DFT results

PBEsol run on hexagonal RbScTe₂ [P6₃/mmc] (remark: without LO-TO splitting) finished: maximum zone-center phonon frequency (no LO-TO splitting) = 243 cm-1
r2SCAN run on orthorhombic TiCoMo [Imma] finished: lowest zone-centre optic mode frequency (negative when imaginary) = 60.46 cm-1